First-principles data

r2SCAN+rVV10 predicts that the 193Ir Mössbauer spectrum of Sr2IrP [P21/m] has an isomer shift against Ir metal (Ir) of 1.03 mm/s.
r2SCAN meta-GGA gives Ba2HfVS6 [Fm-3m, #225] a volume of 23 Å³ per atom.
r2SCAN+rVV10 gives La5SnSe4 [I4/m] an interband ε2 (3 eV) of 5.5 and an interband ε2 (5 eV) of 7.7.
HSE06 hybrid DFT predicts that a platinum dopant on a gallium site in melt-quenched amorphous Ga2O3 (mean over sites) (remark: this method missed its lab check; a learned potential made the glass) has a vertical level above valence band (charge 0 to +1) of 0.47 eV, a vertical level below conduction band (charge 0 to +1) of 3.28 eV, a vertical level above valence band (charge -1 to 0) of 1.31 eV, a vertical level below conduction band (charge -1 to 0) of 2.44 eV, a vertical level above valence band (charge -2 to -1) of 1.67 eV and a vertical level below conduction band (charge -2 to -1) of 2.08 eV.
r2SCAN meta-GGA predicts that a disordered solid solution of Mn2.5Zr2.5Si3 [P6_3/mcm, #193] has a mean sizes of spin moments in atomic spheres (Mn) of 3.40 μB, a mean sizes of spin moments in atomic spheres (Zr) of 0.10 μB and a mean sizes of spin moments in atomic spheres (Si) of 0.08 μB.
r2SCAN+rVV10 predicts that a ZrS2(0001)/PbTe(100) junction has a work of separation of 0.343 J/m², a shortest distance across of 3.45 Å and an interface dipole of 0.663 eV.
r2SCAN meta-GGA gives Ti3AlC2 MAX phase a volume of 13 Å³ per atom.
r2SCAN+U predicts that szomolnokite (FeSO4·H2O) has a spin moment of Fe of 3.47 μB.
r2SCAN+U+rVV10 gives (NH4)2Fe(C2O4)Cl3·2H2O [P2_1/m, #11] a mean Bader charge (N) of -1.18 e, a mean Bader charge (H) of 0.54 e, a mean Bader charge (Fe) of 1.84 e, a mean Bader charge (C) of 1.74 e, a mean Bader charge (O) of -1.25 e and a mean Bader charge (Cl) of -0.67 e.
r2SCAN meta-GGA predicts that MgPt4Ag [F-43m, #216] has a volume of 17 Å³ per atom.
rVV10 gives C15H15N3O2 [P-1, #2] (at 4 GPa) a longest distance from H to its first shell of neighbours of 1.100 Å and a change in volume of -15.19 %.
r2SCAN+U gives Sr3CoNbO7 [Aea2] an electron density of states mass of 1.2 m_e, an effective density of conduction states at 300 K of 3.4e+19 per cm³, a distance to the next conduction band of its spin of 0.77 eV, a hole mass of 0.96 m_e, a hole density of states mass of 2.7 m_e and an effective density of valence states at 300 K of 1.1e+20 per cm³.
HSE06 hybrid DFT gives Ac2CdZrO6 [P2_1/c, #14] a calculated band gap of 5.1 eV.
r2SCAN+rVV10 predicts that melt-quenched amorphous Si/Al-doped HfO2 (13 cation % Si and 8 cation % Al) (remark: a learned potential made the glass) has a density of 8.080 g/cm³, a Young's modulus of 123 GPa, a mean coordination of the cations of 5.89, a mean bond length of 2.047 Å and a formation energy of -3.56 eV/atom.
r2SCAN meta-GGA gives Sr2Mn2OSe2F2 [I4/mmm] (at 12 GPa) a lowest optical phonon at the zone centre (negative if imaginary) of 102.3 cm⁻¹.
r2SCAN+rVV10 gives Ba2MnInS5 [Cmc2_1, #36] a mean Bader basin volume (Ba) of 25.4 Å³, a mean Bader basin volume (Mn) of 11.9 Å³, a mean Bader basin volume (In) of 16.2 Å³ and a mean Bader basin volume (S) of 29.3 Å³.
WC gives Ga2AlP2As [I-4m2] (at 3 GPa) a volume of 21 Å³ per atom.
r2SCAN meta-GGA predicts that Zr3MoRh2 [P-3m1, #164] has a density of states within about 0.4 eV of the Fermi level of 0.531 states/eV per atom.
rev-vdW-DF2 gives MoVS4 [R3m, #160] a density of states within about 0.2 eV of the Fermi level of 0.360 states/eV per atom, a spin polarisation near the Fermi level of -36.09 % and a largest spin moment on one atom of 0.644 μB.
r2SCAN meta-GGA predicts that Mg5In6Ga [Immm, #71] has a bulk modulus of 48 GPa.
r2SCAN + SOC predicts that LiCaAlF6 [P-31c] has a valence spin splitting of 0.00 meV, a valence spin splitting coefficient α of 0.00 eV Å, a conduction spin splitting of 0.00 meV and a conduction spin splitting coefficient α of 0.00 eV Å.
r2SCAN+rVV10 gives Bi2CuSnSe5 [Cmc2_1, #36] a shear modulus of 18.3 GPa, a Young's modulus of 47.1 GPa, a Poisson ratio of 0.29, a density of 7.13 g/cm³, a hydrostatic bulk modulus of 35.5 GPa and a universal anisotropy index of 0.20.
HSE06 hybrid DFT gives AgZr2F11 [Ibam, #72] a calculated band gap of 2.8 eV.
SevenNet-l3i5 (machine-learned potential) gives NiAg2In3 [P3m1, #156] an elastic constant C11 of 52.10 GPa, an elastic constant C12 of 47.68 GPa, an elastic constant C13 of 54.08 GPa, an elastic constant C33 of 84.73 GPa and an elastic constant C44 of -24.97 GPa.